First-principles data

r²SCAN run on Ca2Si (space group Fm-3m), +4.5% uniaxial strain along [001], other dimensions held finished: E_strain = 16.25 meV/atom, stress along the uniaxial loading direction (positive for tension) = 3.745 GPa
PET-OMat-S (machine-learned potential) run on PdNi3Sn3 (space group Cm) (remark: without LO-TO splitting) finished: maximum zone-center phonon frequency (no LO-TO splitting) = 240 cm^-1
r²SCAN run on Mo₆Fe₇ μ phase, neutral Fe vacancy, 3a position, fractional coordinates 0, 0, 0, iron-rich environment finished: E_form = 1.8 eV
BEEF-vdW run on Fe4PtNi3 (space group P4/mmm) finished: density of states within about 0.4 eV of the Fermi energy = 0.770 states/eV per atom, electron spin polarization in an energy window around E_F = -48.72 %, largest on-site spin moment = 2.733 μB
MACE-MPA-0 (machine-learned potential) run on Sr₂MgIr₃Sb₄ (space group P4̄m2), neutral Sb vacancy (site 1 of 3), 30-atom supercell, referenced to the pure elements finished: E_form = 2.1 eV
r2SCAN+rVV10 run on AlB2-type YSi₂(101̄1)/monoclinic Zn₂V₂O₇(110) stack finished: minimum interfacial distance = 1.77 Å, interfacial dipole energy = -1.06 eV
r2SCAN with spin–orbit coupling run on Zn₄B₆O₁₂Se (space group I4̄3m), conduction electrons finished: Seebeck coefficient at room temperature and a carrier concentration of 1e+18 cm⁻³ = -398 uV/K, Seebeck coefficient at room temperature and a carrier concentration of 1e+19 cm⁻³ = -208 uV/K, Seebeck coefficient at room temperature and a carrier concentration of 1e+20 cm⁻³ = -66 uV/K
r²SCAN run on CaRh₃Ge₂ (space group P6/mmm) finished: plasma energy ħω_p = 5.47 eV, rms band velocity at the Fermi level = 7.04 ×10⁵ m/s, ρ·λ = 12.4 ×10⁻¹⁶ Ω m², minimum plasma frequency = 3.18 eV, largest principal plasma frequency = 8.35 eV, ρ × λ (best axis) = 5.74 ×10⁻¹⁶ Ω m²
r2SCAN+U+rVV10 run on KLi₂VCl₆ (space group R3̄) finished: electron effective mass = 12.00 m0
r²SCAN run on KRhTe2 (space group R-3m) finished: calculated energy band gap = 0.7 eV
PBEsol run on MgLa₃Bi₅ (space group P6₃/mcm), Mn dopant on a Mg site, 1 out of 4 finished: density of states within about 0.4 eV of the Fermi energy = 0.532 states/eV per atom, electron spin polarization in an energy window around E_F = 7.27 %, total magnetic moment per cell = 2.986 μB, largest on-site spin moment = 3.603 μB
r2SCAN+rVV10 with HSE06 band edges run on cubic SrSe(100)/orthorhombic Rb₂PtS₂(001) interface, lattice match 2 finished: hole barrier from SrSe into Rb₂PtS₂ = -2.01 eV, electron barrier from Rb₂PtS₂ into SrSe = -1.48 eV
r²SCAN run on Pd₂AgCd₃ (space group P4/mmm) finished: average net Bader charge per Pd atom = -0.42 e, average net Bader charge per Ag atom = -0.21 e, average net Bader charge per Cd atom = 0.35 e
r2SCAN+rVV10 run on C4H4O4N2 (space group P21/c) finished: a-axis hole mass m_h,a = 2.3 m0, hole effective mass along [010] = 29 m0, hole effective mass perpendicular to the ab plane = 32 m0
DD-RSH-CAM run on InAsS₃ (space group Pnma), antisite As on the In sublattice (remark: further charges may be stable) finished: E(+/2+) - E_VBM = 0.33 eV, E_CBM - E(+/2+) = 1.55 eV, E(0/+) - E_VBM = 0.70 eV, E_CBM - E(0/+) = 1.17 eV
r2SCAN+rVV10 run on Cs2Ag2SnTe4 (space group Fmm2) finished: calculated energy band gap = 0.8 eV